{"compound": "Ag₃Zn₂Al", "space_group": "P4/mmm, #123", "method": "r2SCAN", "Ag–Zn nearest-neighbor distance [angstrom]": 2.71, "Ag–Al nearest-neighbor distance [angstrom]": 2.74}
{"compound": "KCe₂I₆", "space_group": "P-31m, #162", "method": "r2SCAN+U", "Ce–I nearest-neighbor distance [angstrom]": 3.23, "K–I nearest-neighbor distance [angstrom]": 3.55}
{"compound": "Sr₂CeI₆", "space_group": "C2/m, #12", "method": "r2SCAN+rVV10", "Ce–I nearest-neighbor distance [angstrom]": 3.26, "Sr–I nearest-neighbor distance [angstrom]": 3.26}
{"compound": "EuBe13", "space_group": "Fm-3c", "method": "r2SCAN", "nearest-neighbour spacing d(Be–Be) [angstrom]": 2.15, "Eu–Be nearest-neighbor distance [angstrom]": 3.03}